When Ba2SbO2Se2 [I4/mmm, no. 139] is calculated with r2SCAN, the stiffness matrix element C11 is 124 GPa, the stiffness matrix element C12 is 68.1 GPa, the stiffness matrix element C13 is 20.5 GPa, the stiffness matrix element C33 is 75.0 GPa, the stiffness matrix element C44 is 16.6 GPa and the stiffness matrix element C66 is 70.9 GPa. We ran r2SCAN on SrSnB2S6 [R-3, no. 148] and found that its stiffness matrix element C15 is -8.0 GPa. When NiAgAs2 [P-3m1, no. 164] is calculated with r2SCAN, the stiffness matrix element C11 is 139 GPa, the stiffness matrix element C12 is 117 GPa, the stiffness matrix element C13 is 68.8 GPa, the stiffness matrix element C33 is 145 GPa, the stiffness matrix element C44 is 24.0 GPa and the stiffness matrix element C14 is 4.9 GPa. We ran r2SCAN on WMoO6 [Amm2] and found that its stiffness matrix element C11 is 363 GPa, its stiffness matrix element C12 is 101 GPa, its stiffness matrix element C13 is 81.6 GPa, its stiffness matrix element C22 is 170 GPa, its stiffness matrix element C23 is 83.7 GPa and its stiffness matrix element C33 is 167 GPa. We ran r²SCAN+rVV10 and r²SCAN on SiSeS [Ima2, no. 46] and found that its stiffness matrix element C11 is 117 GPa, its stiffness matrix element C12 is -1.0 GPa, its stiffness matrix element C13 is 5.0 GPa, its stiffness matrix element C22 is 14.4 GPa, its stiffness matrix element C23 is 11.3 GPa and its stiffness matrix element C33 is 13.9 GPa. We ran r2SCAN on Ti4NbRu [C2/m] and found that its stiffness matrix element C11 is 251 GPa, its stiffness matrix element C12 is 117 GPa, its stiffness matrix element C13 is 97.9 GPa, its stiffness matrix element C22 is 213 GPa, its stiffness matrix element C23 is 121 GPa and its stiffness matrix element C33 is 233 GPa. When Sb4O6I [C2/m] is calculated with r²SCAN+rVV10 (remark: elastically unstable), the stiffness matrix element C44 is 0.4 GPa, the stiffness matrix element C55 is 19.4 GPa, the stiffness matrix element C66 is 7.7 GPa, the stiffness matrix element C15 is 2.1 GPa, the stiffness matrix element C25 is 5.3 GPa and the stiffness matrix element C35 is 10.0 GPa. We ran r2SCAN on Co3Ge7 [Im-3m, no. 229] and found that its stiffness matrix element C11 is 264 GPa, its stiffness matrix element C12 is 76.7 GPa and its stiffness matrix element C44 is 69.6 GPa. When BaMg2AuSi [I4mm] is calculated with r2SCAN, the stiffness matrix element C11 is 100 GPa, the stiffness matrix element C12 is 22.8 GPa, the stiffness matrix element C13 is 40.3 GPa, the stiffness matrix element C33 is 81.1 GPa, the stiffness matrix element C44 is 33.8 GPa and the stiffness matrix element C66 is 29.3 GPa. We ran r2SCAN on Ta5GeSi2 [I4/mcm] and found that its stiffness matrix element C11 is 424 GPa, its stiffness matrix element C12 is 119 GPa, its stiffness matrix element C13 is 141 GPa, its stiffness matrix element C33 is 376 GPa, its stiffness matrix element C44 is 144 GPa and its stiffness matrix element C66 is 131 GPa. We ran r2SCAN on Sr2In5Sn4 [C2/m, no. 12] and found that its stiffness matrix element C44 is 13.9 GPa, its stiffness matrix element C55 is 13.6 GPa, its stiffness matrix element C66 is 10.3 GPa, its stiffness matrix element C15 is 0.1 GPa, its stiffness matrix element C25 is -5.3 GPa and its stiffness matrix element C35 is 5.0 GPa. We ran r2SCAN on BaBi6O4(AsO4)4 [P-1, no. 2] and found that its stiffness matrix element C24 is -6.7 GPa, its stiffness matrix element C25 is 2.1 GPa, its stiffness matrix element C26 is -4.2 GPa, its stiffness matrix element C34 is -3.2 GPa, its stiffness matrix element C35 is -3.3 GPa and its stiffness matrix element C36 is 4.7 GPa.